First-principles data

Formula, Symmetry, Method, Remark, Magnetic moment [μB/formula unit]
La5SnGe2, I4/mcm, DFT (r2SCAN), -, 2.75
Li2Pb2S3, C2/c, r²SCAN+rVV10, -, 0.00
Cd2HfTiO6, R3, DFT (r2SCAN), -, 0.00
WReS3Se, P3m1, DFT-PBEsol, -, 0.00
Ni6PtPd, Fm-3m, AM05, -, 4.59
CoNiAs, P4/nmm, DFT (r2SCAN), -, 0.00
pyrite FeS2, Pa-3, HSE06+D3, -, 0.00
TbPt2B, P6222, DFT-PBE, 4f moments left out, 0.00